compound  symmetry  system  measured  theory  remark  γ [mJ/(mol K²)]
Pd$_{3}$Sn  Pmmn, orthorhombic  -  -  PBEsol+DMFT  -  3.184
BaMn2NP  Cmcm  at 10 GPa  -  PBEsol+DMFT  not the ground state  52.65
Zr$_{2}$NiAl$_{8}$  P4/mmm, tetragonal  -  -  PBEsol+DMFT  -  12.14
ordered Ni$_{3}$Te$_{1.5}$Se$_{0.5}$  R3, rhombohedral  fixed Pd$_{6}$Te$_{3}$Se cell  -  PBEsol+DMFT  -  11.965
KRuO4  I41/a  -  -  PBEsol+DMFT  -  20.940
Sc$_{2}$ZrNiCu$_{2}$Al$_{3}$  Amm2, orthorhombic  -  -  PBEsol+DMFT  -  11.691
YTi$_{2}$N$_{3}$  I4/mmm, tetragonal  -  -  PBEsol+DMFT  -  6.804
Nb (niobium)  -  -  Sommerfeld coefficient 7.8 mJ/(mol K²) (bcc)  PBEsol+DMFT  -  3.998
NbAg$_{8}$  I4/mmm, tetragonal  -  -  PBEsol+DMFT  -  23.661
Zr3Ru3Si2Ge  P-62m  P-62m order with 50% unlike pairs  -  PBEsol+DMFT  -  11.493
V$_{2}$InC  P6$_{3}$/mmc, hexagonal  -  -  PBEsol+DMFT  -  6.676
BaNiSnGe$_{2}$  Fmm2, orthorhombic  -  -  PBEsol+DMFT  -  4.750
CoSe (cobalt(II) selenide)  R$\bar{3}$m, rhombohedral  ultrathin sheet, 4 ML  -  PBEsol+DMFT  -  6.254
Rh2Ni3  -  (001) film, about 13 Å thick ({110} on the underlying cubic axes), with Co for the outermost Ni  -  PBEsol+DMFT  -  66.90
MnPd$_{2}$Al$_{4}$  R$\bar{3}$m, rhombohedral  fixed MnNi$_{2}$Al$_{4}$ cell  -  PBEsol+DMFT  -  35.315
Y$_{3}$Ru$_{2}$In  P4/mmm, tetragonal  -  -  PBEsol+DMFT  -  8.874
HfRhPtPd  Pmmm  -  -  PBEsol+DMFT  -  8.844
Co$_{4}$PtAl$_{3}$  P4mm, tetragonal  -  -  PBEsol+DMFT  -  137.76
ScVSb  -  (001)-oriented slab, with a thickness of about 13 Å, orientation given in the ordered crystal's own axes  -  PBEsol+DMFT  -  9.510
Co (cobalt)  R$\bar{3}$m, rhombohedral  -  Co (P63/mmc): Sommerfeld coefficient 4.73 mJ/(mol K²) (low-temperature specific heat)  PBEsol+DMFT  -  13.77
NiS$_{2}$ (nickel disulfide)  P6$_{3}$mc, hexagonal  uniaxial strain ∥ [11$\bar{2}$0]: -1.2%  -  PBEsol+DMFT  -  2.787
TiAgCu  I4mm, tetragonal  -  -  PBEsol+DMFT  -  10.620
HfRuSi(1 0 0) surface  Pnma, orthorhombic  d$_{slab}$ = 6.4 Å  -  PBEsol+DMFT  -  5.814
V$_{3}$N  P6$_{3}$22, hexagonal  -  -  PBEsol+DMFT  -  17.008